Computed values

With r²SCAN+rVV10, we obtain for monoclinic Sn₂WO₅ (No. 14) (at 600 K) a phonon frequency below which 50% of the heat is carried of 30 cm-1 and a phonon frequency below which 90% of the heat is carried of 299 cm-1.

Calculations on interstitial Sr in α-SrCN2 (Pnma) (in the growth that favours it most) with r²SCAN with HSE06 band edges (remark: further charges may be stable) yield a formation energy for EF in the middle of the band gap of 1.18 eV.

With r²SCAN+rVV10, we obtain for orthorhombic LiTlThS₃ (No. 63) an energy above the convex hull of 45 meV atom⁻¹, a cohesive energy Ec of 4.87 eV/atom, a ρ of 5.95 g/cm^3 and a formation energy E_f calculated with spin–orbit coupling (SOC) of -1.583 eV/atom.

Calculations on tetragonal V₄Mn₅Si (No. 123) with DFT-r2SCAN (remark: metallic, and in good metals electrons carry most of the heat) yield a ratio of bulk to shear moduli (K/G) of 1.13, a longitudinal elastic wave velocity (vl) of 5.82 km/s, a shear-wave speed cs of 3.70 km/s, an average sound speed v_avg of 4.07 km/s, a T_Debye of 515 K and a κph,min of 1.3 W/m-K.

With PBEsol+DMFT, we obtain for hexagonal MoMnCu₆ (No. 187) (remark: not the ground state) a largest local d moment surviving at long times in the paramagnet of 3.664 Bohr magnetons and a largest equal-time local magnetic moment of any d shell of 3.775 Bohr magnetons.

Calculations on LaNiCu (P-6m2) with DFT-r2SCAN yield a CIE 1976 lightness of 81, a colour parameter a* of 0.00, a yellowness (b*) of 1 and a CIELAB chroma C* of 1.

With DFT (LDA), we obtain for monoclinic Ca₂MgSe₃ (No. 9) (remark: doubtful: it includes the strain energy of another functional's geometry) a ΔE_mix vs. F4̄3m MgSe and F4̄3m CaSe of 14.77 meV atom⁻¹.

With r²SCAN+rVV10, we obtain for triclinic C₃H₁₂B₅NO₁₀ (No. 2) a theoretical E_gap of 6.78 eV.